Computed values

formula & space group & functional & result \\
\hline
HfTi2Fe3Rh3Ga3 & Imm2 & HSE06 & unit cell volume (Z = 2) 322.5 Å³ \\
Hf$_4$GaSi & I422 & PET-MAD-S 1.6 (machine-learned potential) & unit cell volume 228.2 Å³; number of formula units Z 2; volume per atom 19.02 Å³ \\
TaTi5C4 & P3m1 & HSE12s & unit cell volume (10 atoms) 122.2 Å³; volume per atom 12.22 Å³ \\
La$_2$Ni$_3$PtSi$_3$Ge & P$\bar{4}$m2 & PBEsol & unit cell volume (10 atoms) 163.9 Å³ \\
TiCo$_2$In & Fm$\bar{3}$m & LDA & unit cell volume 208.1 Å³; number of formula units Z 4 \\
Na2NbSe3 & P-1 & r2SCAN & unit cell volume 271.8 Å³; number of formula units Z 2 \\
MgPt$_6$Pd & Fm$\bar{3}$m & LDA & unit cell volume (Z = 4) 469.3 Å³ \\
Sr$_6$Pt$_2$Ag & P$\bar{3}$1m & r2SCAN & unit cell volume (9 atoms) 358.4 Å³ \\